* rhombohedral Sc4Co2IrCu (space group #166): r2SCAN meta-GGA size of the spin moment per cobalt atom with spin-orbit interaction included 1.45 μ_B
* tetragonal Sc2FePt9 (space group #123): r2SCAN meta-GGA size of the spin moment per iron atom with spin-orbit interaction included 3.63 μ_B, net spin moment μ_S from a spin-orbit calculation 5.19 μB per formula unit
* triclinic Tl3MnSb2S6 (space group #2): r2SCAN meta-GGA size of the spin moment per manganese atom with spin-orbit interaction included 3.68 μ_B
* HfMn6Co6 (space group Immm): r2SCAN meta-GGA size of the spin moment per hafnium atom with spin-orbit interaction included 0.55 μ_B, size of the spin moment per cobalt atom with spin-orbit interaction included 1.86 μ_B, net spin moment μ_S from a spin-orbit calculation 30.37 μB per formula unit
* rhombohedral Nb3V3Sn2 (space group #155): r2SCAN meta-GGA size of the spin moment per niobium atom with spin-orbit interaction included 0.24 μ_B, size of the spin moment per vanadium atom with spin-orbit interaction included 1.00 μ_B, net spin moment μ_S from a spin-orbit calculation 2.46 μB per formula unit
* Tl3Cu2MgF9 (space group Pmm2): r²SCAN+U size of the spin moment per copper atom with spin-orbit interaction included 0.82 μ_B
* trigonal YCrTaO6 (space group #163): r²SCAN+U size of the spin moment per chromium atom with spin-orbit interaction included 1.71 μ_B, net spin moment μ_S from a spin-orbit calculation 2.00 μB per formula unit
* RaCr2(P2O7)2 (space group P-1): r²SCAN+U size of the spin moment per chromium atom with spin-orbit interaction included 2.42 μ_B
* triclinic Cs3Pu2Cl8 (space group #2): r²SCAN+U size of the spin moment per plutonium atom with spin-orbit interaction included 4.94 μ_B, net spin moment μ_S from a spin-orbit calculation 10.73 μB per formula unit
* rhombohedral Y2CoIr3 (space group #166): r2SCAN meta-GGA size of the spin moment per cobalt atom with spin-orbit interaction included 1.74 μ_B
* tetragonal CePt3Si (space group #99): r2SCAN meta-GGA size of the spin moment per cerium atom with spin-orbit interaction included 0.84 μ_B
* triclinic KAgIBr6 (space group #1): r²SCAN+rVV10 size of the spin moment per silver atom with spin-orbit interaction included 0.16 μ_B
* cubic Mn3AuN (space group #221): r2SCAN meta-GGA size of the spin moment per manganese atom with spin-orbit interaction included 3.31 μ_B, net spin moment μ_S from a spin-orbit calculation 11.07 μB per formula unit
* monoclinic Ra2GdAg5S6 (space group #12): r2SCAN meta-GGA size of the spin moment per gadolinium atom with spin-orbit interaction included 6.93 μ_B
* tetragonal Fr2EuCl4 (space group #139): r²SCAN+rVV10 size of the spin moment per europium atom with spin-orbit interaction included 6.80 μ_B, net spin moment μ_S from a spin-orbit calculation 6.98 μB per formula unit
* triclinic NaTl2CuF8 (space group #2): r2SCAN meta-GGA size of the spin moment per copper atom with spin-orbit interaction included 0.66 μ_B
* orthorhombic Rb2AmCl5 (space group #62): r²SCAN+rVV10 size of the spin moment per americium atom with spin-orbit interaction included 5.57 μ_B, net spin moment μ_S from a spin-orbit calculation 5.83 μB per formula unit
* orthorhombic Gd3ReO7 (space group #63): r2SCAN meta-GGA size of the spin moment per gadolinium atom with spin-orbit interaction included 6.81 μ_B, size of the spin moment per rhenium atom with spin-orbit interaction included 0.79 μ_B, net spin moment μ_S from a spin-orbit calculation 0.05 μB per formula unit
* triclinic MnTa2F12 (space group #2): r²SCAN+U+rVV10 size of the spin moment per manganese atom with spin-orbit interaction included 4.26 μ_B, net spin moment μ_S from a spin-orbit calculation 5.00 μB per formula unit
* monoclinic Na4HgF7 (space group #8): r2SCAN meta-GGA size of the spin moment per mercury atom with spin-orbit interaction included 0.20 μ_B, net spin moment μ_S from a spin-orbit calculation 0.98 μB per formula unit
* monoclinic K3Ra2AmO6 (space group #12): r2SCAN meta-GGA size of the spin moment per americium atom with spin-orbit interaction included 3.87 μ_B, net spin moment μ_S from a spin-orbit calculation 3.87 μB per formula unit
* monoclinic Bi4MnS7 (space group #12): r2SCAN meta-GGA size of the spin moment per manganese atom with spin-orbit interaction included 4.29 μ_B
* monoclinic LiTl2CrBr6 (space group #14): r²SCAN+U+rVV10 size of the spin moment per chromium atom with spin-orbit interaction included 2.90 μ_B
* PaPu6O12 (space group R-3): r2SCAN meta-GGA size of the spin moment per plutonium atom with spin-orbit interaction included 4.05 μ_B, net spin moment μ_S from a spin-orbit calculation 28.12 μB per formula unit